First-principles data

r²SCAN run on MnRu (space group Pm-3m) finished: magnon bandwidth = 228 meV
r²SCAN run on Mg2RhIr5B2 (space group P4/mbm) finished: magnon bandwidth = 235 meV